Computed values

EuMo(PO4)2 (P-1) / r2SCAN+U / states at the Fermi level: 0.57 per eV per atom